Calculated properties

[rVV10] intermetallic AlCu (space group C2/m, #12), (0 0 1) facet, 13.0 Å thick layer (remark: doubtful: it includes the strain energy of another functional's geometry): surface energy = 1.16 J/m²